First-principles data

DFT (r2SCAN) predicts that tetragonal ordered BaAu2Ga1.5Al0.5 (space group P-4m2) has a modulus of the aluminum nuclear quadrupole coupling e²Qq/h of 2.96 MHz and a highest pure quadrupole resonance frequency of aluminum of 0.887 MHz.
r2SCAN+rVV10 gives tetragonal ordered CuIn0.5Ga0.5Te2 (space group I-42m) a square root of the c-axis mean-square displacement (MSD) of Cu at 298 K of 0.135 Å, a u_rms of Cu perpendicular to c at 298 K of 0.129 Å, a square root of the c-axis mean-square displacement (MSD) of In at 298 K of 0.118 Å, a u_rms of In perpendicular to c at 298 K of 0.115 Å, a square root of the c-axis mean-square displacement (MSD) of Ga at 298 K of 0.107 Å and a u_rms of Ga perpendicular to c at 298 K of 0.111 Å.
r2SCAN+rVV10 gives Na3Y3HfSe8 (space group R-3m) an average net Bader charge per Na atom of 0.86 e, an average net Bader charge per Y atom of 1.97 e, an average net Bader charge per Hf atom of 2.14 e and an average net Bader charge per Se atom of -1.33 e.
DFT (r2SCAN) gives Nb8C2N (space group C2/m) a plasma energy of 3.47 eV, an rms electron group velocity at E_F of 3.70 ×10⁵ m/s, a ρλ of 15.9 ×10⁻¹⁶ Ω m², a minimum plasma frequency of 3.34 eV, a largest intraband plasma frequency of 3.64 eV and an electrical resistivity times electron mean free path (ρ·λ) for transport along the best axis of 14.6 ×10⁻¹⁶ Ω m².